crystal	space group	case	theory	remark	result	experiment
cubic Y3SnC	#221	-	r²SCAN	-	a 4.888 Å	-
tetragonal Pb4MgS5	#79	-	PET-OMAD-S (machine-learned potential)	-	B0 50 GPa	-
orthorhombic silver selenogallate	#38	-	GGA-PBEsol	-	density 6.442 g/cm³; average nearest-neighbour interatomic distance 2.565 Å; a 3.662 Å; b 3.640 Å; c 12.98 Å; average Ag-site bond length (4 nearest neighbors) 2.591 Å	AgGaSe2 (chalcopyrite, I-42d): density 5.84 g/cm³ (X-ray)
monoclinic Mg2PbSeS2	#12	-	PBE0+SOC	-	computed electronic band gap 2.01 eV	-
hexagonal Zn3SeTe2	#186	-	PET-OMat-S (machine-learned potential)	-	elastic stiffness coefficient c44 17.94 GPa; ν_VRH 0.292; polycrystalline longitudinal elastic wave velocity vl 3.738 km/s; shear sound speed (polycrystalline) 2.026 km/s; ΘD (elastic) 222.8 K	-
γ-tristrontium tungstate	-	-	r²SCAN	-	nb 1.980; refractive index with the optical electric field at polar angle 50° from the z-axis and azimuthal angle 180° from the x-axis 1.986; refractive index with the optical electric field at polar angle 40° from the z-axis and azimuthal angle 0° from the x-axis 1.995	-
rhombohedral lead zirconate titanate 50/50	#160	thallium-for-lead substitution, Wyckoff position 3a (0, 0, 0)	HSE	-	ε(+/−) − Ev 0.84 eV; Ec − ε(+/−) 3.06 eV	-
TaV2WTe8	Imm2	-	rVV10	-	net spin moment 0.15 μB per atom	-
tetragonal IrNiSi	#129	neutral iridium antisite on the nickel site, 24-atom supercell, referenced to the pure elements	GGA-PBEsol	-	formation enthalpy 0.73 eV	-
orthorhombic YRh2B2C	#69	-	r²SCAN	-	a 5.329 Å; b 5.333 Å; c 10.34 Å; density 7.423 g/cm³; average nearest-neighbour interatomic distance 1.917 Å; average distance from B to the nearest atom 1.494 Å	-
rhombohedral CdAt2	#166	under 0.5 GPa pressure	rVV10	-	lowest zone-centre optic mode frequency (negative when imaginary) 36.94 cm-1	-
beta-gallium sesquioxide	-	zirconium–germanium defect pair (Zr_Ga–Ge_Ga)	HSE	-	binding energy ((Ge_Ga–Zr_Ga)²⁺ formed from Ge_Ga⁺ + Zr_Ga⁺, positive means attraction) -0.32 eV	-
monoclinic C8H8Cu2N8	#14	silicon-for-nitrogen substitution, Wyckoff 4e, x = 0.32, y = 0.04, z = 0.6	r²SCAN+rVV10 with HSE06 band edges	-	ZPL position for electron capture by a center of charge 0 2.13 eV; reorganisation energy λ for electron capture by a centre of charge 0 1.35 eV; ⟨ħω⟩ (e⁻ capture, initial q = 0) 44 meV; classical NMP barrier (e⁻ capture, initial charge state 0) 0.11 eV; emission peak energy for radiative electron capture in charge state 0 0.79 eV; 300 K emission peak width (FWHM) for capture of a CBM electron by the 0 charge state 0.69 eV	-
orthorhombic Y3Mg2Ir2PdZn	#38	(001) face, outermost layer a half layer of Zn, subsurface 2 Y	r²SCAN	-	E_vac − EF 2.82 eV	-
MoTeS/HfSe2 vdW heterojunction	-	-	r²SCAN+rVV10 with HSE06 band edges	this method failed a lab check: barrier for holes	VBM of HfSe2 relative to MoTeS 0.341 eV	-
Pd6Cu5Ge	Cmmm	-	r²SCAN	-	Pd 4d projected DOS at the Fermi level (states/eV per Pd atom) 0.14; Cu 3d projected DOS at the Fermi level (states/eV per Cu atom) 0.092; Ge 4s projected DOS at the Fermi level (states/eV per Ge atom) 0.044; Ge 4p projected DOS at the Fermi level (states/eV per Ge atom) 0.32	-